DFT results

According to r2SCAN + spin-orbit coupling, Bi2Sn5S8 (space group P-3m1) (remark: The undoped crystal's own electrons and holes change the coefficient by 10 μV/K or more up to 10²⁰ per cm³ at 300 K, up to 10²⁰ at 600 K and up to 10²⁰ at 900 K, and the second set's often at heavier doping and lower temperature too. Those values hang on the overlap, and on giving electrons and holes the same relaxation time. r2SCAN can close a real gap. HSE06 gives these bands no gap) has a undoped conductivity over relaxation time (300 K) of 12 ×10¹⁸ per Ω m s, a undoped conductivity over relaxation time (600 K) of 13 ×10¹⁸ per Ω m s and a undoped conductivity over relaxation time (900 K) of 14 ×10¹⁸ per Ω m s.
According to r2SCAN + spin-orbit coupling, Pt2CuIn (space group P4/mmm) (remark: The undoped crystal's own electrons and holes change the coefficient by 10 μV/K or more up to 10²¹ per cm³ at 300 K, up to 10²¹ at 600 K and up to 10²¹ at 900 K, and the second set's often at heavier doping and lower temperature too. Those values hang on the overlap, and on giving electrons and holes the same relaxation time) has a undoped conductivity over relaxation time (300 K) of 490 ×10¹⁸ per Ω m s, a undoped conductivity over relaxation time (600 K) of 490 ×10¹⁸ per Ω m s and a undoped conductivity over relaxation time (900 K) of 490 ×10¹⁸ per Ω m s.